Calculated properties

Crystal  Symmetry  Functional  Bulk modulus B_0 [GPa]
BaSrMgAsP  Cmc21  r2SCAN+rVV10  44